Calculations on ordered MnSb0.25As0.75 in #187 with r2SCAN yield an on-site magnetic moment m_Sb of -0.17 μB.
With r2SCAN+rVV10, we obtain for Cl4 Dy1 H2 Tm1 in #187 an electron effective mass in the ab plane of 2.3 m0 and an effective mass of electrons along the crystallographic c axis of 7.2 m0.
With HSE06, we obtain for the (10-10) surface plane of Fe1 La3 Mn1 S7 in #173 (terminated by S over S and La, from the bulk band edges) a VBM depth below vacuum of 6.24 eV.
With r2SCAN+rVV10, we obtain for Hg4BeSe5 in I-4 a Fermi-level density of states g(EF) in the presence of SOC of 0.008 per eV per atom.